Simulation summary

With r2SCAN, we obtain for the Ge 3d core level of SnGe₃Te₄ (R3m) (reference: germanium, in space group 227) a core-level binding energy referenced to the VBM of 30.17 eV, a BE shift of 0.81 eV, an initial-state term of the binding energy shift ΔEB of 0.92 eV and a screening correction to the initial-state core-level shift of -0.11 eV.

With r2SCAN, we obtain for the S 2p core level of stannite Cu₂ZnGeS₄ (I4̄2m) (reference: 2H-TaS2, in space group 194) a core-level binding energy referenced to the VBM of 162.41 eV, a BE shift of 1.60 eV, an initial-state term of the binding energy shift ΔEB of 1.10 eV and a screening correction to the initial-state core-level shift of 0.49 eV.

With r2SCAN, we obtain for the O 1s core level of SrCu₂O₃ (Cmmm) (reference: IrO2, in space group 136) a core-level binding energy referenced to the VBM of 528.71 eV, a BE shift of -1.29 eV, an initial-state term of the binding energy shift ΔEB of -2.09 eV and a screening correction to the initial-state core-level shift of 0.80 eV.

With HSE06, we obtain for the Ag 3d5/2 core level of chalcopyrite AgGaS₂ a core-level binding energy referenced to the VBM of 364.81 eV.

Calculations on the N 1s core level of Ag3NSeO3 (R3c) (reference: TiN, in space group 225) with r2SCAN yield a core-level binding energy referenced to the VBM of 396.81 eV, a BE shift of -0.36 eV, an initial-state term of the binding energy shift ΔEB of -1.02 eV and a screening correction to the initial-state core-level shift of 0.67 eV.

Calculations on the O 1s core level of MgZnO₂ (Pna2₁) (reference: IrO2, in space group 136) with r2SCAN yield a core-level binding energy referenced to the VBM of 528.37 eV, a BE shift of -1.63 eV, an initial-state term of the binding energy shift ΔEB of -3.59 eV and a screening correction to the initial-state core-level shift of 1.96 eV.

With HSE06, we obtain for the V 2p3/2 core level of VO2(M2) (C2/m) a core-level binding energy referenced to the VBM of 512.64 eV.

With r2SCAN, we obtain for the Ba 3d core level of BaAl2O4 (P6322) (reference: barium, in space group 229) a core-level binding energy referenced to the VBM of 778.58 eV, a BE shift of -1.92 eV, an initial-state term of the binding energy shift ΔEB of -4.23 eV and a screening correction to the initial-state core-level shift of 2.32 eV.

Calculations on the Ba 3d5/2 core level of Ba₂InRuO₆ (P3̄m1) with HSE06 yield a core-level binding energy referenced to the VBM of 773.70 eV.

Calculations on the Ba 3d5/2 core level of Ba₇SrTi₈O₂₄ (I4mm) with HSE06 yield a core-level binding energy referenced to the VBM of 772.56 eV.

With HSE06, we obtain for the Ca 2p3/2 core level of CaAl₁₂O₁₉ (P6₃/mmc) a core-level binding energy referenced to the VBM of 344.24 eV.

Calculations on the O 1s core level of Ba₂VO(PO₄)₂ (C2/c) (reference: IrO2, in space group 136) with r2SCAN yield a core-level binding energy referenced to the VBM of 530.65 eV, a BE shift of 0.65 eV, an initial-state term of the binding energy shift ΔEB of -1.74 eV and a screening correction to the initial-state core-level shift of 2.39 eV.

With HSE06, we obtain for the K 2p3/2 core level of K₃NpO₂F₅ (I4₁/a) a core-level binding energy referenced to the VBM of 289.09 eV.

Calculations on the N 1s core level of Mg3N2 (Ia-3) (reference: TiN, in space group 225) with r2SCAN yield a core-level binding energy referenced to the VBM of 394.42 eV, a BE shift of -2.75 eV, an initial-state term of the binding energy shift ΔEB of -3.67 eV and a screening correction to the initial-state core-level shift of 0.91 eV.

Calculations on the Zn 2p3/2 core level of BaZn(BO₃)F (P6̄) with HSE06 yield a core-level binding energy referenced to the VBM of 1016.52 eV.